DFT results

Q: What does r²SCAN give for Mo2S12Y5 (C2/m, monoclinic)?
A: The average distance from the S site to its first coordination shell is 2.643 angstrom.

Q: What does r2SCAN with HSE06 band edges give for an aluminum-on-tellurium substitution in γ-O2Te (remark: further charges may be stable)?
A: The zero-phonon line (ZPL) for hole capture at q = -3 is 3.41 eV, the relaxation energy E_rel (hole capture, initial charge -3) is 1.10 eV, the mean energy of the phonons coupled to hole capture by a centre of charge -3 is 37 meV, the classical barrier height Eb for nonradiative h⁺ capture at q = -3 is 1.20 eV, the vertical emission energy for radiative hole capture by the -3 state is 2.31 eV and the photoluminescence linewidth at 300 K for recombination of a valence-band hole with the defect in charge state -3 is 0.61 eV.

Task: estimate the HSE result for the (100) face of Mo2Sb3 (C2/m, monoclinic) (t_film = 5.9 Å).
Answer: calculated E_gap 0.00 eV

Q: What does HSE give for Br2Cs3FFeI3 (Pc, monoclinic)?
A: The heat of formation is -1.57 eV per atom.

Task: estimate the RPA+ on r2SCAN's orbitals result for Zr migration by the interstitial mechanism in HfO2 (monoclinic, charge +2) (remark: this method missed its lab check).
Answer: activation energy for migration along [1 0 1] 2.54 eV

Q: What does MS1 give for an arsenic-on-tellurium substitution (next to 3 Hf) in Hf2Se4TaTe2 (P3m1, trigonal) (1-in-8 replacement)?
A: The electronic density of states near the Fermi level (within about 0.4 eV) is 0.331 states/eV per atom.

Q: What does HSE give for Pu3S8TiTl3 (R-3m, rhombohedral)?
A: The calculated E_gap is 1.34 eV.

Q: What does PET-MAD-S 1.6 (machine-learned potential) give for wurtzite AsGa (applied [0001]–[11-20] shear of +6.75%)?
A: The strain energy per atom is 10.88 meV per atom and the shear stress component is 2.291 GPa.

Task: estimate the r2SCAN+rVV10 with the gap of G₀W₀@r2SCAN, with independent particles result for N3NaSi2 (Cmc21, orthorhombic) (gap: G0W0).
Answer: largest principal value of the long-wavelength refractive index n∞ 1.91 and WDD single-effective-oscillator energy Eo 11.3 eV

Q: What does r²SCAN give for BPt2 (P63/mmc, hexagonal)?
A: The reflectivity at 450 nm is 49 %, the reflectivity at 550 nm is 51 %, the reflectivity at 633 nm is 54 % and the reflectivity at 650 nm is 55 %.

Task: estimate the PBEsol+DMFT result for a lithium-on-zinc substitution in Co2Y2Zn (P4/mbm, tetragonal) (1-in-6 replacement).
Answer: largest screened d-shell local moment in the paramagnetic phase 0.356 μ_B and largest instantaneous d-shell moment m_inst 1.457 μ_B

Task: estimate the HSE06 + SOC result for holes in AgTiF5 (Immm).
Answer: Seebeck coefficient S at T = 900 K and doping concentration 1e+18 cm⁻³ 843 uV/K, Seebeck coefficient S at T = 900 K and doping concentration 1e+19 cm⁻³ 645 uV/K, Seebeck coefficient S at T = 900 K and doping concentration 1e+20 cm⁻³ 446 uV/K and Seebeck coefficient S at T = 900 K and doping concentration 1e+21 cm⁻³ 246 uV/K

Q: What does HSE06 + SOC give for mobile holes (h⁺) in Ag2O4SiZn (Pc, monoclinic)?
A: The Seebeck coefficient S at T = 600 K and doping concentration 1e+18 cm⁻³ is 823 uV/K, the Seebeck coefficient S at T = 600 K and doping concentration 1e+19 cm⁻³ is 624 uV/K, the Seebeck coefficient S at T = 600 K and doping concentration 1e+20 cm⁻³ is 426 uV/K and the Seebeck coefficient S at T = 600 K and doping concentration 1e+21 cm⁻³ is 229 uV/K.

Q: What does r²SCAN give for ordered Hg0.8Cd0.2F2 (I4/m, tetragonal)?
A: The formation energy relative to the convex hull is 1 meV per atom, the E_coh is 2.57 eV per atom, the density ρ is 8.75 g cm⁻³ and the formation enthalpy with spin-orbit coupling is -1.770 eV per atom.

Q: What does r²SCAN give for the (20-1) face of Li3Lu4Na3O9 (Cm, monoclinic) (remark: may be polar)?
A: The surface formation energy is 1.08 J/m2.

Q: What does r2SCAN+U give for Cl6CuMnNa2 (P1, triclinic)?
A: The average on-site plus induced spin moment μs per Cu is 1 μ_B and the average on-site plus induced spin moment μs per Mn is 5 μ_B.

Q: What does BLYP give for neutral antisite silver on the bismuth sublattice (site 2 of 2) in AgBi2O6Pt (R3, rhombohedral) (periodic cell with 30 atoms) (remark: doubtful: the average over energy may be far from the value at the Fermi level itself, and can even change the other way)?
A: The electronic density of states near the Fermi level (within about 0.4 eV) is 0.367 states/eV per atom.

Q: What does r²SCAN give for fcc Pa?
A: The real part ε1 of the complex permittivity for 633 nm light is -17 and the imaginary part of the relative permittivity at 633 nm is 39.

Task: estimate the r²SCAN result for O5Sc2Ti (Cmc21, orthorhombic).
Answer: calculated nonpolar reference bandgap 3.62 eV

Q: What does r²SCAN give for the (010) face of Na2O7W2 (Cmce, orthorhombic)?
A: The surface formation energy is 0.63 J/m2.

Q: What does r²SCAN give for the (20-25) face of Ca2LiPd3 (R-3m, rhombohedral)?
A: The surface formation energy is 0.95 J/m2.

Task: estimate the r²SCAN result for B6Mo3Ni20 (Imm2, orthorhombic).
Answer: heat of formation -0.19 eV per atom

Task: estimate the r²SCAN result for the (010) face of CuS3TiTl (Cmcm, orthorhombic).
Answer: surface formation energy 0.25 J/m2

Task: estimate the r²SCAN result for MgRh2Ir (Cmmm).
Answer: atomic volume 14.2 Å3/atom

Task: estimate the r2SCAN+rVV10 with HSE06 band edges result for I-4 Zr3Te(100) on Fm-3m MgO(100) (remark: this method failed a lab check: a barrier's change between two metals on one substrate).
Answer: p-type Schottky barrier height 4.93 eV

Q: What does r²SCAN give for La2O2Po (I4/mmm, tetragonal)?
A: The energy spacing of the two uppermost valence bands is 0.31 eV.

Task: estimate the BLYP result for ClCsF2 (P63/mmc, hexagonal).
Answer: atomic volume 32.2 Å3/atom

Q: What does r²SCAN give for Ca2NRuZn (P4/mmm, tetragonal)?
A: The L* is 82, the CIE a* is -2, the color parameter b* is 0.00 and the C*ab is 2.

Task: estimate the r²SCAN result for Ga5Mn2Ti4 (P2/m, monoclinic).
Answer: bulk modulus B 109 GPa

Q: What does r2SCAN+rVV10 give for P4/nmm LaOCl(001) on P63/mmc MoSe2(0001)?
A: The work of separation is 0.253 J/m2, the shortest nearest-neighbour distance across the interface is 3.57 angstrom and the interface dipole is 0.0108 eV.

Q: What does r²SCAN give for Hf2TiIrAu2Al3 (Amm2)?
A: The Ti quadrupolar coupling magnitude is 12.3 MHz and the Ti NQR frequency ν_NQR (highest line) is 2.55 MHz.

Q: What does r²SCAN give for cubic HfO7P2 (Pa-3, cubic) (remark: has imaginary modes)?
A: The phonon ω_min (imaginary modes negative) is -84 cm⁻¹ and the frequency of the highest phonon mode is 1297 cm⁻¹.